Simulation summary

* K<sub>2</sub>UTcO<sub>6</sub> (No. 225): r2SCAN total spin moment 0.00 μB per formula unit
* BaEuTi<sub>2</sub>O<sub>6</sub> (No. 123): PBEsol (remark: another spin order may be lower) magnetic moment 6.8 μB per formula unit
* Ho6CoBi2 (P-62m): r2SCAN (remark: 4f moments left out) magnetic moment 3.21 μB per formula unit
* RbCoF<sub>4</sub> (No. 39): r2SCAN+U total magnetic moment 0.00 μB per formula unit
* infinite-layer CaFeO<sub>2</sub> (No. 123): HSE06 (remark: other calculations of this phase find no net moment) magnetic moment 3.98 μB per formula unit
* Na2Sb4O7 (C2/c): r2SCAN net magnetic moment 0.00 μB per formula unit
* Tl<sub>2</sub>RaGeTe<sub>4</sub> (No. 114): r2SCAN magnetic moment per formula unit 0.00 μB
* Re<sub>3</sub>C<sub>2</sub> (No. 166): r2SCAN total spin moment 0.00 μB/formula unit
* orthorhombic antimony sulfide: PBE total spin moment per formula unit 0.00 μB
* Ba<sub>4</sub>La<sub>3</sub>Ge<sub>13</sub> (No. 63): r2SCAN total moment μ<sub>tot</sub> 0.00 μB per formula unit
* CoCuPt8 (Cmmm): HSE06 (remark: another spin order may be lower) total magnetic moment 5.55 μB per formula unit
* ScTiH<sub>6</sub> (No. 166): r2SCAN magnetic moment 1.16 μB per formula unit